Simulation summary

Within r2SCAN, cubic AuAgMg3 (Pm-3m) is found to have a N(EF) of 0.32 per eV per atom.
Within r2SCAN, orthorhombic Ir6Ti5Mg (Immm) is found to have a N(EF) of 0.75 per eV per atom.